First-principles data

HSE06 with spin-orbit coupling predicts that Hg2CdTe2S (space group No. 36) has a band gap by HSE06 with spin-orbit coupling of 0.46 eV.